Calculated properties

hybrid DFT (HSE06) run on LuCu₅ (F-43m) finished: calculated Eg = 0.00 eV
DFT (r2SCAN) run on MnPt₃ (P6₃/mmc) finished: calculated Eg = 0.00 eV
DFT (LDA) run on Pt₃MoSe₂Te₆ (P3m1) finished: calculated Eg = 0.00 eV
hybrid DFT (HSE06) run on KTbSnCl6 (P-31c) (remark: 4f levels left out) finished: calculated Eg = 4.85 eV
hybrid DFT (HSE06) run on SrCuAsF (P4/nmm) finished: calculated Eg = 0.00 eV
hybrid DFT (HSE06) run on CuAl0.25Fe0.75S2 (I-42d), random alloy finished: calculated Eg = 1.58 eV
WC run on ε-Cu3Sn (Pmmn), +1.2% uniaxial strain along [010] finished: calculated Eg = 0.00 eV [experiment: unstrained Cu3Sn (phase not stated): band gap 0 eV (a metal, no gap)]
hybrid DFT (HSE06) run on Zr2Ta3Al (Cmmm) finished: calculated Eg = 0.00 eV